First-principles data

Crystal	Space group	Method	Remark	Result
Hf2IrGe2	P4/mbm	MACE-MPA-0 (machine-learned potential)	-	unit cell volume 172.2 Å³; number of formula units Z 2
Nb8SnSr3O24	P1	r²SCAN	-	volume of the conventional unit cell 478.1 Å³; number of formula units Z 1; volume per atom 13.28 Å³
Zn8S5Se3	P3m1	Stillinger-Weber (force field)	-	cell volume V 336.2 Å³; number of formula units Z 1
InMn2C2	Cmmm	PET-OMat-S (machine-learned potential)	not the ground state	cell volume (Z = 2) 114.2 Å³
InY2Mg	Fm-3m	LDA	-	conventional cell volume (Z = 4) 394.2 Å³
HgBaS2	Pmc21	PBE	-	cell volume (16 atoms) 462.6 Å³; volume per atom 28.91 Å³
AgHgTeI	R3m	r2SCAN+rVV10	-	unit cell volume (hexagonal axes) 419.4 Å³; number of atoms in the cell 12; volume per atom 34.95 Å³
strontium aluminum niobate (Sr2AlNbO6)	Fm-3m	PBEsol	-	unit-cell volume (40 atoms) 468.2 Å³
AlAgB4C4	P2/m	PBE	-	volume of the unit cell (10 atoms) 96.87 Å³; volume per atom 9.687 Å³
Pb2CdBeTe4	P3m1	PBEsol	-	cell volume V (Z = 1) 281.2 Å³
BiIr4Hf4Sb3	P-43m	r2SCAN-L	-	volume of the conventional unit cell 255.3 Å³; number of atoms in the cell 12
ordered Si0.5Ge0.5O2	C2221	PBEsol	-	conventional cell volume 350.0 Å³; number of atoms in the cell 24; volume per atom 14.58 Å³
TiHfSr2O6	P4/mmm	PET-OMat-S (machine-learned potential)	-	cell volume V 132.2 Å³; number of atoms in the cell 10
Si2SnGe	Cm	SevenNet-l3i5 (machine-learned potential)	-	volume of the conventional unit cell 600.2 Å³; number of formula units Z 6
BiTm2Tl3Te6	C2/m	r2SCAN+rVV10	-	cell volume 812.6 Å³; number of formula units Z 2; volume per atom 33.86 Å³
FeIn3	P42/mnm	r²SCAN	-	cell volume 349.0 Å³; number of formula units Z 4